crystal  space group  functional  remark  result
Ba4Tc3O12  R-3m  r2SCAN meta-GGA  the magnetic order is undecided  net magnetic moment 0.00 μB per formula unit
rock-salt ZnO  -  r2SCAN meta-GGA  -  total magnetic moment 0.00 μB per formula unit
PtNa$_{2}$As$_{2}$  Cmcm, no. 63  r2SCAN meta-GGA  -  net magnetic moment per f.u. 0.00 μ_B
IrRuV$_{2}$  Amm2, no. 38  r2SCAN meta-GGA  -  total spin moment 0.00 μB/formula unit
Be$_{2}$Zn$_{3}$Te$_{4}$Se  C2, no. 5  HSE06 hybrid DFT  -  total magnetic moment 0.00 μB per formula unit
CuNi$_{5}$  P$\bar{6}$m2, no. 187  optB88-vdW  other calculations of this phase find no net moment  magnetic moment 2.62 μB/formula unit
HgGa4As4Se  R3m  r2SCAN+rVV10  -  magnetic moment per formula unit 0.00 μB
CoSc$_{3}$  C2/m, no. 12  DFT (PBEsol)  -  total spin moment per formula unit 0.00 μB
Pd$_{6}$Sc$_{2}$H  P4/mmm, no. 123  r2SCAN meta-GGA  -  total magnetic moment 0.00 μB per formula unit
KMn8O16  P-1  r2SCAN+U  -  total spin moment 13.0 μB per formula unit
ScSbS$_{3}$  R3c, no. 161  r2SCAN+rVV10  -  total magnetic moment 0.00 μB/formula unit
VTi$_{2}$La$_{4}$O$_{12}$  P$\bar{1}$, no. 2  PBE+U  another spin order may be lower  magnetic moment 1.01 μB per formula unit
GdVSb17As5S36  P1  r2SCAN+rVV10  the magnetic order is undecided  magnetic moment 9.0 μB per formula unit
VRuIrAl  F-43m  r2SCAN meta-GGA  -  total spin moment 1.0 μB/formula unit
SrAg2O2  I41/amd  r2SCAN meta-GGA  -  total spin moment 0.00 μB/formula unit
AuEu  Cmcm, no. 63  r2SCAN meta-GGA  -  net moment per formula unit 7.29 μB
Heusler GaVNi$_{2}$  -  revPBE  -  net moment per formula unit 0.00 μB
In$_{2}$Rb$_{2}$S$_{5}$  C2/c, no. 15  r2SCAN+rVV10  -  magnetic moment 0.00 μB per formula unit
Zn$_{9}$Co$_{3}$Sc  C2/m, no. 12  r2SCAN meta-GGA  -  total spin moment 4.09 μB/formula unit
K2VSbSe2S3  Pm  r2SCAN+rVV10  -  total spin moment per formula unit 0.00 μB
Li$_{3}$As$_{4}$O$_{12}$  P$\bar{1}$, no. 2  r2SCAN+rVV10  -  total magnetic moment per formula unit 0.00 μB
Fe$_{4}$N$_{3}$  I4/mmm, no. 139  r2SCAN meta-GGA  -  net magnetic moment per f.u. 12.36 μ_B
double perovskite ReFeMn$_{2}$O$_{6}$  -  r2SCAN+U  -  magnetic moment 0.00 μB/formula unit
ZrBaF$_{6}$  Cmme, no. 67  DFT (PBE)  -  magnetic moment 0.00 μB/formula unit
Be$_{2}$Ir$_{6}$V$_{6}$Ge$_{5}$  P3m1, no. 156  r2SCAN meta-GGA  -  net magnetic moment 0.00 μB/formula unit
TiCr$_{2}$CoSe$_{6}$  R3, no. 146  MS0  another spin order may be lower  magnetic moment 5.00 μB/formula unit
Er$_{4}$Na$_{3}$Rb$_{7}$GeF$_{24}$  R3, no. 146  r2SCAN+rVV10  4f moments left out  magnetic moment per formula unit 0.00 μB
ZnNi$_{6}$Ti  P$\bar{6}$m2, no. 187  OFR2  another spin order may be lower  total spin moment 0.64 μB/formula unit
LiGeSi$_{3}$As$_{4}$  C2/m, no. 12  r2SCAN+rVV10  -  magnetic moment 0.00 μB/formula unit
Mn2Co2N  Cmmm  HSE06 hybrid DFT  another spin order may be lower  magnetic moment per formula unit 8.99 μB
(NF4)(HF2)  I-4m2  r2SCAN meta-GGA  -  total magnetic moment 0.00 μB per formula unit
TiCeF$_{7}$  P2$_{1}$, no. 4  r2SCAN+U  -  total spin moment 1.00 μB/formula unit